Calculated properties

r²SCAN predicts that As₂CdCuP₂Sr₄ in Cm, no. 8 has a unit cell volume of 545.7 Å³ and a number of formula units Z of 2. TPSS gives C₂SiTa in P3m1, no. 156 a cell volume (4 atoms) of 49.37 Å³.